Computed values

GGA-PBEsol gives monoclinic CaC$_{2}$N$_{2}$Se$_{2}$ (#15) (under uniaxial strain of +2.4% in the [010] direction) a softest optical mode frequency at q = 0 (negative if unstable) of 36.10 cm⁻¹.
r2SCAN+rVV10 predicts that monoclinic C$_{21}$H$_{14}$N$_{2}$O (#4) has an electron DOS effective mass of 11 m0, a N$_{c}$ at room temperature of 9.3e+20 cm^-3, a CB1–CB2 separation of 0.00 eV, a hole eff. mass of 3.1 m0, a valence band DOS mass of 3.5 m0 and an effective valence band density of states (300 K) of 1.6e+20 cm^-3.
HSE predicts that hexagonal Nb$_{2}$Mn$_{3}$Al(10$\bar{1}$0) surface (#194) (thickness t = 8.3 Å) has a N(E) within ~0.2 eV of E$_{F}$ of 0.600 states/eV per atom, a spin polarisation in the vicinity of the Fermi level of -12.55 % and a maximum local spin moment of 4.027 μ_B.
r2SCAN+rVV10 predicts that P63mc CdBr2(0001) [4H polytype] on P63mc CdS(10-10) has a work of separation per unit area of 0.25 J m⁻², a shortest nearest-neighbor distance across the interface of 3.27 angstrom and an interface dipole potential of -0.58 eV.
r2SCAN+rVV10 gives I4/mmm Rb2HgO2(001) on P63mc CdS(10-10) a work of separation per unit area of 0.46 J m⁻², a shortest nearest-neighbor distance across the interface of 2.21 angstrom and an interface dipole potential of -2.96 eV.
r²SCAN predicts that rhombohedral LiFeS$_{2}$ (#160) has an average volume per atom of 20 Å³ per atom.
r2SCAN with HSE06 band edges predicts that Ni replacing Y (NiY) in β-Y$_{2}$Si$_{2}$O$_{7}$ (#12) has an E(−2/−3) - E$_{VBM}$ of 6.57 eV.
r2SCAN+D3(BJ)-ATM predicts that a sheet of ThOI2 (R3m) (2 layers) has an energy of cleavage of 0.2 J m⁻².
HSE06+BSE gives α-RbN$_{3}$ an exciton binding energy (lowest direct state) of 3.064 eV and a lowest dipole-allowed exciton energy of 4.849 eV.
r2SCAN+rVV10 gives C11H10BrN3O (P-1) an elastic tensor component C$_{45}$ of -3.5 GPa, an elastic tensor component C$_{46}$ of 5.5 GPa and an elastic tensor component C$_{56}$ of -3.5 GPa.
HSE gives O replacing N (ON) in monoclinic C$_{6}$H$_{5}$Cu$_{2}$N$_{5}$ (#14) (4e site (0.29, 0.06, 0.78)) (remark: further charges may be stable) an E(+1/0) - E$_{VBM}$ of 2.11 eV and an E$_{CBM}$ - E(+1/0) of 0.90 eV.
r²SCAN gives orthorhombic BaTi$_{2}$PdAs$_{4}$ (#57) a density ρ of 6.04 g/cm^3, an energy relative to competing phases of 104 meV atom⁻¹, a cohesive energy per atom of 4.26 eV atom⁻¹ and a DOS(E$_{F}$) of 0.47 per eV per atom.
r²SCAN gives CaGe(PO4)2 (C2/m) an electron DOS effective mass of 0.80 m0, a N$_{c}$ at room temperature of 1.8e+19 cm^-3, a CB1–CB2 separation of 1.95 eV, a hole eff. mass of 2.0 m0, a valence band DOS mass of 3.2 m0 and an effective valence band density of states (300 K) of 1.4e+20 cm^-3.
r²SCAN gives defect chalcopyrite CdAl$_{2}$Te$_{4}$ (remark: signs depend on the cell's orientation) a SHG tensor component d$_{14}$ of 41.3 pm/V and a SHG tensor component d$_{31}$ of -9.28 pm/V.
r²SCAN gives tetragonal Zr$_{2}$Rh$_{4}$Pd$_{2}$B (#139) a L* (CIELAB colour) of 78, a CIELAB a* of 1, a CIELAB yellow-blue coordinate b* of -2 and a chroma C* of 3.
r2SCAN with HSE06 band edges predicts that Mg replacing Al (MgAl) in monoclinic ordered Ga$_{0.125}$Al$_{0.875}$N (#8) (crystallographic site 2a located at 0.09, 0, 0.67) (remark: further charges may be stable) has a zero-phonon line for electron capture in charge state 0 of 4.20 eV, a reorganization energy for electron capture by the q = 0 defect of 0.60 eV, a ⟨ħω⟩ (e⁻ capture, initial q = 0) of 73 meV, a Huang–Rhys factor (lower bound) for electron capture in the 0 charge state of 8.2, a classical energy barrier to non-radiative electron capture by the defect in charge state 0 of 5.36 eV and a peak emission energy E$_{em}$ for electron capture at charge 0 (if radiative) of 3.60 eV.
r²SCAN predicts that cubic AgHf$_{4}$S$_{8}$ (#216) has an imaginary part of the interband dielectric function at 3 eV of 8.8 and an imaginary part of the interband dielectric function at 5 eV of 3.7.
MEAM (force field) gives B2 PdCu (#221) ((111)-plane biaxial strain: -1%) (remark: without LO-TO splitting) a top zone-centre optical mode of 188 cm⁻¹.
r2SCAN+U predicts that tetragonal Rb$_{4}$NpPu$_{3}$O$_{12}$ (#139) has a mean Bader effective charge Q$_{B}$ of Rb of 0.84 e, a mean Bader effective charge Q$_{B}$ of Np of 2.83 e, a mean Bader effective charge Q$_{B}$ of Pu of 2.57 e and a mean Bader effective charge Q$_{B}$ of O of -1.16 e.
r²SCAN gives NiPtSi (Pnma) a V$_{zz}$ at the Ni nucleus of 0.39 ×10²¹ V/m², an EFG asymmetry (Ni) of 0.92, a Ni quadrupolar coupling constant C$_{Q}$ (absolute value) of 1.52 MHz, a highest NQR transition frequency for Ni of 0.860 MHz and a V$_{zz}$ at the Si nucleus of 0.37 ×10²¹ V/m².
r2SCAN+rVV10 gives tetragonal Cs$_{4}$InI$_{5}$(120) surface (#75) a γ$_{surf}$ of 0.2 J m⁻².
vdW-DF3-opt2 gives trigonal Sc$_{2}$HfIr$_{2}$ (#164) an average volume per atom of 19 Å³ per atom.
r²SCAN predicts that a-Co$_{0.73}$Mo$_{0.06}$B$_{0.21}$ (remark: a learned potential made the glass; this method failed its lab check) has a lattice component of the thermal conductivity at room temperature of 0.94 W m-1 K-1.
r2SCAN+rVV10 with HSE06 band edges predicts that PdSb$_{2}$ (100) on top of ScNiBi (100) (remark: this method failed a lab check: a barrier's change between two metals on one substrate) has a Φ$_{Bn}$ of 0.34 eV and a Φ$_{Bp}$ of -0.13 eV.
r2SCAN+rVV10 gives triclinic C$_{18}$H$_{10}$O$_{3}$S$_{3}$ (#2) an energy above hull (E$_{hull}$) of 240 meV atom⁻¹, a cohesive energy per atom of 5.37 eV atom⁻¹ and a density ρ of 1.67 g/cm^3.
r²SCAN gives orthorhombic BaSr$_{2}$O$_{3}$ (#71) a compression modulus of 86 GPa.
r2SCAN+U predicts that tetragonal Mg$_{14}$ZnMnO$_{16}$ (#123) has an energy above hull (E$_{hull}$) of 13 meV atom⁻¹ and a density ρ of 3.94 g/cm^3.
r²SCAN predicts that 119Sn Mössbauer spectroscopy of monoclinic CaCu$_{2}$Sn$_{2}$ (#12) has an isomer shift (IS) at the Sn site relative to CaSnO$_{3}$ or SnO$_{2}$ of 1.92 mm/s, a quadrupole splitting (QS) at the Sn site of 1.77 mm/s, a V$_{zz}$ at the Sn nucleus of -19.3 ×10²¹ V/m² and an EFG asymmetry (Sn) of 0.84.
HSE gives V2O (P-3m1) a calculated bandgap of 0.0 eV.
r2SCAN with HSE06 band edges predicts that Al replacing Si (AlSi) in wurtz-stannite Cu$_{2}$HgSiSe$_{4}$ (defect formation energy minimized over growth conditions) has an E$_{f}$(q = 0, E$_{F}$ = E$_{VBM}$) of 0.77 eV and an E$_{f}$(q = -1, E$_{F}$ = E$_{VBM}$) of 0.80 eV.
r2SCAN+rVV10 predicts that orthorhombic CuScGeTe$_{3}$ (#63) has a mean atoms-in-molecules (AIM) basin volume for Cu of 14.0 Å^3, a mean atoms-in-molecules (AIM) basin volume for Sc of 11.7 Å^3, a mean atoms-in-molecules (AIM) basin volume for Ge of 22.6 Å^3 and a mean atoms-in-molecules (AIM) basin volume for Te of 36.0 Å^3.
HSE06 + SOC predicts that BiSbTe2S (R3m) has a relaxation-time-normalized electrical conductivity of the undoped crystal parallel to the a axis at 900 K of 2.2 ×10¹⁸ per Ω m s and an intrinsic c-axis conductivity normalised by the relaxation time τ at 900 K of 0.62 ×10¹⁸ per Ω m s.